Al1 Ru2 Sc3 [P4/mmm]; DFT (PBEsol); volume of the unit cell: 101.8 Å³; number of formula units Z: 1
Cu1 Mg2 N2 [C2/m]; r2SCAN+rVV10; volume of the unit cell (Z = 4): 249.0 Å³; volume per atom: 12.45 Å³
antifluorite Li2Se; DFT (PBEsol); volume of the unit cell (12 atoms): 210.9 Å³; volume per atom: 17.58 Å³
RbK3Br4 [Pm-3m]; PET-OMAD-S (machine-learned potential); volume of the unit cell: 292.3 Å³; number of formula units Z: 1
Ag3 In1 O2 [Cmme]; r2SCAN meta-GGA; volume of the unit cell (Z = 4): 444.1 Å³
Co6 Mo1 W1 [Cmmm]; PET-OMat-S (machine-learned potential); volume of the unit cell: 186.7 Å³; number of atoms in the cell: 16
Al1 In1 S3 [R3m]; PET-OMat-S+D3(BJ) (machine-learned potential); volume of the unit cell (hexagonal axes, Z = 3): 323.7 Å³
Ga2 O4 Sn1 V1 [P21/m]; r2SCAN+U+rVV10; volume of the unit cell (32 atoms): 425.3 Å³